AlScZr in P3m1 (superlattice with a 2 + 2 repeat) was studied in rVV10 (remark: doubtful: it includes the strain energy of another functional's geometry), where its energy of formation equals -0.32 eV per atom.

Within r²SCAN+rVV10, amorphous Si–Sr–O–N (35.7 at.% Si, 7.3 at.% Sr, 13.7 at.% O and 43.3 at.% N) (remark: a learned potential made the glass) is found to have a density of 3.237 g/cm³, a Young's modulus of 154.770 GPa, a mean coordination of the cations of 4.473, a mean bond length of 1.985 Å and a formation energy of -1.565 eV/atom.